DFT results

Crystal	Symmetry	Theory	E_hull [meV atom⁻¹]	Atomization energy per atom [eV atom⁻¹]	Theoretical density [g/cm^3]
Li2ZrSe3	C2/m	r²SCAN	0.0	4.28	4.56